PbAs2O6 (P-31m), at 600 K
functional: r2SCAN
κ_L along a: 5.3 W/m-K
b-axis lattice thermal conductivity: 5.3 W/m-K
LTC along the c-axis: 1.8 W/m-K

CuScAs2O7 (C2)
functional: r2SCAN
electron effective mass m_n* (density of states): 0.48 m₀
effective density of states for electrons at T = 300 K: 8.3e+18 per cm³
E_CB2 − E_CB1: 1.79 eV
hole effective mass m_h*: 5.6 m₀
hole density-of-states effective mass: 9.9 m₀
effective valence band density of states (300 K): 7.8e+20 per cm³

KNaNpBr₆ (P3̄1c)
functional: r2SCAN+U
opposite-spin valence band edge below the VBM: 0.26 eV
onset of opposite-spin states above the bottom of the conduction band: 0.81 eV

LaAuGe (P63mc)
functional: r2SCAN
rms displacement of La along c at 298 K: 0.087 angstrom
u_rms of La perpendicular to c at 298 K: 0.092 angstrom
rms displacement of Au along c at 298 K: 0.112 angstrom
u_rms of Au perpendicular to c at 298 K: 0.086 angstrom
rms displacement of Ge along c at 298 K: 0.127 angstrom
u_rms of Ge perpendicular to c at 298 K: 0.080 angstrom

Li2MgBr4 (Cmmm), (201) surface, ending in Li2MgBr4 over Li2MgBr4, from the bulk band edges
functional: r2SCAN
surface IP: 7.15 eV

Li₃AgS₂ (Ibam)
functional: HSE06
calculated electronic band gap: 3.18 eV

K₂NiWO₂(PO₄)₂ (P4₁2₁2)
functional: r2SCAN+U
m* of holes parallel to the (001) plane: 21 m₀
effective mass of holes in the c direction: 2.9 m₀

Na2PtC2 (P-3m1), at 600 K
functional: r2SCAN
third- to second-order force ratio F_3/F_2 in percent at classical thermal displacements: 24
Γ_4ph as a percentage of Γ_total for heat-carrying phonons: 30
percentage of κ_lat carried by phonon coherences: 7

MgSe (magnesium selenide) (R3m)
functional: r2SCAN+rVV10 and r2SCAN
Fröhlich α (electrons): 0.706
polaron binding energy for electrons: 30 meV
electron-polaron mass m_pol: 0.24 m₀
hole Fröhlich coupling constant: 1.77
stabilisation energy of the hole polaron: 77 meV
polaron-renormalized hole effective mass: 2.0 m₀

Ca₃BiP (Pm3̄m)
functional: r2SCAN+rVV10
6s-projected electron count per Bi site in the occupied bands: 1.9
bismuth 6s band centre (filled states only, valence band top at zero): -9.96 eV
6p-projected electron count per Bi site in the occupied bands: 4.8
bismuth 6p band centre (filled states only, valence band top at zero): -1.41 eV
3p-projected electron count per P site in the occupied bands: 5.0
phosphorus 3p band centre (filled states only, valence band top at zero): -2.42 eV

Ca₄Al₃Sn (Pmm2)
functional: r2SCAN
real part of the dielectric function at 633 nm: -3.4
ε″(633 nm): 17

Cs₂ScInI₄Br₂ (P1̄)
functional: HSE06
calculated electronic band gap: 2.90 eV